Computed values

## YZnSbO (space group No. 129), calculated at 600 K
DFT (r2SCAN) results
frequency at 50% cumulative lattice thermal conductivity: 59 1/cm
frequency at 90% cumulative lattice thermal conductivity: 392 1/cm

## Ca2YTh3Sb6 (space group No. 12)
r²SCAN, quasi-harmonic to first order results
axial thermal expansivity (1/c)(dc/dT) at 300 K from the r2SCAN meta-GGA: 11.6 ppm/K